DFT results

When Li9BiSb2 (space group Immm) is calculated with PET-MAD-S 1.6 (machine-learned potential), the cell volume (24 atoms) is 428.5 Å³.

When Ga8As7N (space group F-43m, #216) is calculated with r2SCAN, the cell volume is 1352 Å³ and the number of atoms in the cell is 64.

When Ti2VCN2 (space group I4/mmm, #139) is calculated with r2SCAN, the cell volume is 112.0 Å³ and the number of formula units Z is 2.

We ran MACE-MPA-0 (machine-learned potential) on Fe5Pt2PdNi2 (space group P4/mmm, #123) and found that its cell volume is 131.5 Å³ and its number of formula units Z is 1.